Simulation summary

According to r²SCAN+rVV10, Br2 Pd1 Te1 [P21/m, No. 11] (remark: doubtful: it includes the strain energy of another functional's geometry) has a formation energy of -0.58 eV/atom.
At the r2SCAN level, O8 Pd3 Sr2 [C2/m, No. 12] (at T = 300 K) shows a cubic forces at classical thermal displacements percent of harmonic of 14, a four phonon percent of heat carrying phonons scattering of 3 and a tunnelling percent of conductivity of 1.
According to HSE06, MoSeS (molybdenum sulfide selenide) [P-3m1, No. 164] has a calculated least direct gap of 1.07 eV.
At the r²SCAN+rVV10 level, BaCdS2 [Pnma] shows a mean Bader basin volume (Ba) of 26.3 Å³, a mean Bader basin volume (Cd) of 19.2 Å³ and a mean Bader basin volume (S) of 29.8 Å³.
At the r²SCAN+rVV10 shifted to the HSE06 gap level, C8H16CuIN4S2 [C2/c] shows a refractive index at 589 nm (at 10° from a) of 1.68, a refractive index at 589 nm (along b) of 1.87 and a refractive index at 589 nm (at 29° from c) of 1.96.
According to HSEsol, Rh3 W1 [P63/mmc, No. 194] has a lowest optical phonon at the zone centre (negative if imaginary) of 107.5 cm⁻¹.
At the LDA level, Ba1 Mg1 O8 S2 [R-3, No. 148] (remark: doubtful: it includes the strain energy of another functional's geometry) shows a formation energy of -2.50 eV/atom.
According to r²SCAN+rVV10, Ca1 Cl6 Sc1 Tl1 [P-31c, No. 163] has a mean Bader basin volume (Tl) of 32.5 Å³, a mean Bader basin volume (Ca) of 13.1 Å³, a mean Bader basin volume (Sc) of 9.7 Å³ and a mean Bader basin volume (Cl) of 34.1 Å³.
According to r²SCAN+rVV10, Pn-3m Cu2O(111) on I-42d MgGeP2(100) has a work of separation of 1.57 J/m², a shortest distance across of 2.01 Å and an interface dipole of -0.242 eV.
According to r2SCAN, Al4 Ge2 La1 Ru1 [P4/mmm, No. 123] has a resistivity times mean free path along worst axis of 45.3 ×10⁻¹⁶ Ω m².
According to DD-RSH-CAM, W_{i} in 4H-silicon carbide has a zero phonon line (electron capture at charge +2) of 2.05 eV, a relaxation energy (electron capture at charge +2) of 0.49 eV, a mean phonon energy (electron capture at charge +2) of 72 meV, a lower bound on the Huang Rhys factor (electron capture at charge +2) of 6.8, a classical barrier to nonradiative capture (electron capture at charge +2) of 1.26 eV and an emission peak if radiative (electron capture at charge +2) of 1.56 eV.
According to r2SCAN, Bi1 Hf2 Ni2 [P4/mbm, No. 127] has a colour CIELAB (L*) of 77, a colour CIELAB (a*) of 3, a colour CIELAB (b*) of 0.00 and a colour CIELAB (C*) of 3.
According to r2SCAN, the (110) face of As1 Au3 Sr2 [Fmmm, No. 69] has a surface energy of 0.63 J/m2.
At the r²SCAN+rVV10 level, Pnma Cd2GeAs4(100) on R-3m Sb2Te3(0001) shows a work of separation of 0.35 J/m², a shortest distance across of 2.70 Å and an interface dipole of 0.50 eV.
According to r²SCAN+rVV10, the (01-15) face of Al1 Sb1 Te1 Zn1 [R3m, No. 160] (remark: may be polar) has a surface energy of 0.79 J/m2.
According to r2SCAN, Ba1 La2 O5 Pt1 [P4/mbm, No. 127] has a bulk modulus of 125 GPa.
At the r2SCAN level, Ga1 O6 Sn1 Ta1 [P-31c, No. 163] shows a quadrupole coupling size (O) of 4.70 MHz and a highest NQR line (O) of 1.29 MHz.
At the HSE06 + spin-orbit coupling level, hole carriers in BiSe2 (bismuth diselenide) [C2/m, No. 12] shows a highest power factor over relaxation time (with a coefficient of at least 100 microvolt per K, 300 K) of 8.1 ×10¹⁰ W/(m K² s).
At the r2SCAN level, Sr2Sb2O2Te3 [C2/m] shows a volume of 27.7 Å³/atom.
According to r2SCAN, Sc substituting for Zr in ZrRhGa [P-62m] (16.7% Sc) (remark: doubtful: the cell's symmetry or starting geometry may have kept it from a lower structure) has a density of states within about 0.4 eV of the Fermi level of 0.584 states/eV per atom.
According to PBEsol, a neutral I-on-Ge antisite in CsGeBrI2 [P1] (30-atom cell) has a mean outward shift of the defect site's first shell of neighbours of 0.421 Å and a largest shift of a host atom of 0.449 Å.
At the r2SCAN level, Ni12 Sb3 Zn1 [P4/mmm, No. 123] shows a magnetic moment of 0.06 μB/atom.
According to r2SCAN, Ru1 Se1 Te1 [P213, No. 198] has an electrons per atom (filled shells, Ru 4d) of 7.4, a band centre from the valence band top (filled shells, Ru 4d) of -1.52 eV, an electrons per atom (filled shells, Te 5s) of 1.7, a band centre from the valence band top (filled shells, Te 5s) of -11.38 eV, an electrons per atom (filled shells, Te 5p) of 3.8 and a band centre from the valence band top (filled shells, Te 5p) of -3.46 eV.
At the r2SCAN level, the Rh2Sn/H-terminated diamond(111) interface shows an interface energy of -0.01 J/m².
At the r2SCAN level, Ca2UH8 [Immm] shows an energy above hull of 0.0 meV/atom, a cohesive energy of 3.12 eV/atom, a density of 4.93 g/cm³ and a formation energy with spin-orbit coupling of -0.550 eV/atom.
According to HSE06+D3, Br1 Ga1 I2 [P-1, No. 2] (under 8 GPa) has a lattice constant a of 6.482 Å, a lattice constant b of 6.563 Å, a lattice constant c of 7.240 Å, a density of 6.022 g/cm³, a mean distance to the nearest neighbour of 2.392 Å and a shortest distance from Br to its first shell of neighbours of 2.280 Å.
According to r²SCAN+rVV10, C12H30IN6NaO6 [R-3, No. 148] has a bulk over shear modulus of 2.23, a longitudinal sound speed of 3.90 km/s, a transverse sound speed of 2.07 km/s, a mean sound speed of 2.31 km/s, a Debye temperature of 335 K and a minimum lattice thermal conductivity of 1.1 W/(m K).
According to MACE-MPA-0 (machine-learned potential), Ag1 La1 O1 Se1 [P4/nmm, No. 129] (under uniaxial strain of -2% in the [001] direction) has a lowest optical phonon at the zone centre (negative if imaginary) of 42.49 cm⁻¹.
According to r²SCAN+rVV10, C10H16N10S2Zn [C2/c, No. 15] has an electrons per atom (filled shells, H 1s) of 0.6, a band centre from the valence band top (filled shells, H 1s) of -5.35 eV, an electrons per atom (filled shells, S 3p) of 4.3 and a band centre from the valence band top (filled shells, S 3p) of -1.45 eV.
At the r2SCAN level, Ir2 Rh1 W1 [Ama2, No. 40] shows an electrons per atom (filled shells, W 5d) of 4.8, a band centre from the Fermi level (filled shells, W 5d) of -3.92 eV, an electrons per atom (filled shells, Rh 4d) of 8.2, a band centre from the Fermi level (filled shells, Rh 4d) of -3.64 eV, an electrons per atom (filled shells, Ir 5d) of 7.8 and a band centre from the Fermi level (filled shells, Ir 5d) of -4.12 eV.
According to r²SCAN's bands fitted to HSE06's (with spin-orbit coupling), I4 Sn1 Sr1 [C2/m, No. 12] has a band gap of the bands used, in HSE06 with spin-orbit coupling of 2.81 eV.
According to r2SCAN, La2 Pt2 Zn1 [P4/mbm, No. 127] has a wavelength (dip in reflectance) of 500 nm and a reflectance (dip in reflectance) of 41 %.